First-principles data

r²SCAN+rVV10 gives C8H9ClN4O [P-1] a conventional cell volume of 436.1 Å³ and a number of atoms in the cell of 46.

SCAN predicts that CdCsH3 [Pm-3m] has a volume of the unit cell of 78.57 Å³, a number of atoms in the cell of 5 and a volume per atom of 15.71 Å³.

r²SCAN+rVV10 predicts that BaCuSiSr [R3m] has a cell volume (hexagonal axes, 12 atoms) of 399.7 Å³.

HSE06 hybrid DFT gives ordered AlAs0.25Sb0.75 [Pmm2] a unit cell volume (8 atoms) of 220.9 Å³.